Within r2SCAN meta-GGA, In5AlSb6 in Pmm2 is found to have a lowest optical phonon at the zone centre (negative if imaginary) of 34.07 cm⁻¹, a mean lattice thermal conductivity at 300 K of 10.68 W/(m K) and a mean lattice thermal conductivity at 300 K with a single isotope of each element of 10.73 W/(m K).
Within SevenNet-l3i5+D3(BJ) (machine-learned potential), C24H15F6O8BiS8 in P-1, #2 is found to have a lowest optical phonon at the zone centre (negative if imaginary) of -883.1 cm⁻¹.
TiP2O6F2 in P-3m1, #164 (-0.75% biaxial strain in the (0001) plane) was studied in r²SCAN+D3(BJ), where its lowest optical phonon at the zone centre (negative if imaginary) equals -83.26 cm⁻¹.
Experiment gives TeO2 (paratellurite, P41212) a thermal conductivity of 3 W/(m K) (single crystal). TeO2 in Ima2 was studied in DFT (PBEsol), where its lowest optical phonon at the zone centre (negative if imaginary) equals 41.97 cm⁻¹, its mean lattice thermal conductivity at 300 K equals 1.192 W/(m K) and its mean lattice thermal conductivity at 300 K with a single isotope of each element equals 1.194 W/(m K).